[r2SCAN meta-GGA] Ta3InC2S2 (P63/mmc): unit cell volume = 248.5 Å³, number of formula units Z = 2, volume per atom = 15.53 Å³
[PBE+D3(BJ)] VSnS3Se (P3m1): unit cell volume = 121.6 Å³, number of formula units Z = 1, volume per atom = 20.27 Å³